TM run on CsAlAsH [P3m1] finished: unit cell volume (Z = 1) = 96.44 Å³, volume per atom = 24.11 Å³
r2SCAN+D4 run on PSeBr [P21/c] finished: cell volume V = 341.6 Å³, number of atoms in the cell = 12
optB88-vdW run on ZnAgCuSiSTe3 [No. 1] finished: cell volume V (8 atoms) = 211.1 Å³
r2SCAN run on barium strontium zirconium oxide (BaSr5Zr6O18) [No. 187] finished: cell volume V (Z = 1) = 448.1 Å³